Calculated properties

Calculations on Y4Si3Ge [#8] with PET-OMat-S (machine-learned potential) yield a unit cell volume of 351.9 Å³, a number of formula units Z of 2 and a volume per atom of 21.99 Å³.
With HSE06+D3, we obtain for KTh2S4Cl [#140] a unit cell volume (32 atoms) of 790.1 Å³ and a volume per atom of 24.69 Å³.
With r2SCAN+D4, we obtain for orthorhombic La4310 [#64] a conventional cell volume of 822.8 Å³ and a number of atoms in the cell of 68.
Calculations on In2PAs [#115] with DFT (r2SCAN) yield a unit cell volume of 108.3 Å³, a number of formula units Z of 1 and a volume per atom of 27.09 Å³.
Calculations on cobalt(III) phosphate [#152] with DFT (r2SCAN) yield a unit cell volume of 242.3 Å³, a number of formula units Z of 3 and a volume per atom of 13.46 Å³.
With DFT (PBEsol), we obtain for zinc(II) selenide a cell volume (Z = 4) of 178.5 Å³.
Calculations on TiSi2C3 [P3m1] with DFT (PBEsol) yield a unit cell volume (12 atoms) of 134.6 Å³.
With r2SCAN+rVV10, we obtain for WZrS2Se2 [#156] a unit cell volume (Z = 1) of 131.4 Å³.